DFT-r2SCAN predicts that Fe<sub>77</sub>Si<sub>6</sub>B<sub>17</sub> glass (at.%) (remark: a learned potential made the glass) has a density of 7.189 g/cm³, a mean coordination of 12.22, a mean bond length of 2.486 Å and a formation energy of -0.007 eV/atom.
a learned potential predicts that amorphous (SiO<sub>2</sub>)<sub>0.876</sub>(Ta<sub>2</sub>O<sub>5</sub>)<sub>0.124</sub> has a density of 3.267 g/cm³, a number density of 64.121 atoms/nm³ and a mean coordination of the cations of 4.243.
r2SCAN+rVV10 gives amorphous (Al<sub>2</sub>O<sub>3</sub>)<sub>0.408</sub>(HfO<sub>2</sub>)<sub>0.592</sub> (remark: a learned potential made the glass) a density of 6.39 g/cm³.
DFT-r2SCAN predicts that Ni1 Th1 (Cmcm, No. 63) has a density of 11.15 g/cm³, a cohesive energy of 5.68 eV/atom and a states at Fermi level of 0.755 per eV per atom.
DFT-r2SCAN gives B2 Co3 V1 (P6/mmm, No. 191) a density of 7.415 g/cm³, a mean distance to the nearest neighbour of 2.109 Å, a lattice constant a of 4.736 Å, a lattice constant c of 2.875 Å and a mean distance from the V site to its 20 nearest neighbours of 2.770 Å.
r2SCAN+U gives Cr1 O4 Ti1 (Cmmm, No. 65) a density of 4.51 g/cm³, an energy above competing phases of 52 meV/atom and a states at Fermi level of 0.09 per eV per atom.
r2SCAN+rVV10 gives Ba1 K2 O7 Ta2 (I4/mmm, No. 139) a density of 6.56 g/cm³, an energy above competing phases of -31 meV/atom and a cohesive energy of 6.44 eV/atom.
r2SCAN+rVV10 predicts that amorphous Zn70Zr22In8 oxide (remark: a learned potential made the glass) has a density of 5.596 g/cm³, a Young's modulus of 97.869 GPa, a mean coordination of the cations of 4.719, a mean bond length of 2.038 Å and a formation energy of -2.139 eV/atom.
DFT-HSE06 predicts that Hf1 S4 Sr2 (I4/mmm, No. 139) has a density of 4.451 g/cm³, a mean distance to the nearest neighbour of 2.591 Å, a lattice constant a of 4.885 Å, a lattice constant c of 15.07 Å and a mean distance from the Sr site to its 9 nearest neighbours of 3.306 Å.
DFT-r2SCAN gives Cd4 Te5 Zn1 (R3m, No. 160) a density of 5.64 g/cm³, an energy above competing phases of 14 meV/atom and a cohesive energy of 2.26 eV/atom.
r2SCAN+D3(BJ) predicts that CdHgO2 (P21/c) (2 + 2 superlattice) has a density of 10.05 g/cm³, a mean distance to the nearest neighbour of 2.217 Å, a lattice constant a of 10.19 Å, a lattice constant b of 3.353 Å, a lattice constant c of 6.672 Å and a β of the conventional cell of 90.28 °.
r2SCAN+rVV10 predicts that Pt1 Ta1 Te3 (P2<sub>1</sub>/m, No. 11) has a density of 9.29 g/cm³, an energy above competing phases of 46 meV/atom, a cohesive energy of 4.82 eV/atom and a states at Fermi level of 0.15 per eV per atom.